Simulation summary

crystal; space group; functional; result
Mn3Ni2Ga; Pmmm; r2SCAN meta-GGA; "volume of the unit cell 235.1 Å³; number of formula units Z 3; volume per atom 13.06 Å³"
Ge2SnSe2Te; Imm2; DFT (PBEsol); "volume of the unit cell 298.2 Å³; number of atoms in the cell 12; volume per atom 24.85 Å³"
Na2YBiTe4; P2/m; WC; "volume of the unit cell 253.6 Å³; number of formula units Z 1"
K3TmV2O8; P-3m1; r2SCAN+rVV10; "volume of the unit cell 219.0 Å³; number of atoms in the cell 14"